Y3Se2S2 (space group C2/m, monoclinic) / r2SCAN+rVV10 / compression modulus: 56 GPa